DFT results

When Ta5As4 in No. 87 is calculated with DFT (r2SCAN), the relative increase in electrical resistivity with temperature at 300 K is 0.36 % per K, the resistivity ρ at T = 77 K is 7.3 uOhm cm, the ρ_wire (8 nm, 300 K, best of three axes) is 48 uOhm cm, the electronic mean free path λ at T = 300 K weighted by contribution to the current is 6.8 nm, the Drude relaxation time at 300 K is 15 fs and the electronic part of the thermal conductivity at 300 K derived from the electrical resistivity via the W–F law is 15 W/(m K). We ran DFT (r2SCAN) on SrPdIn4 in No. 63 and found that its relative increase in electrical resistivity with temperature at 300 K is 0.34 % per K, its resistivity ρ at T = 77 K is 4.4 uOhm cm, its ρ_wire (8 nm, 300 K, best of three axes) is 29 uOhm cm, its electronic mean free path λ at T = 300 K weighted by contribution to the current is 8.9 nm, its Drude relaxation time at 300 K is 9.7 fs and its electronic part of the thermal conductivity at 300 K derived from the electrical resistivity via the W–F law is 36 W/(m K).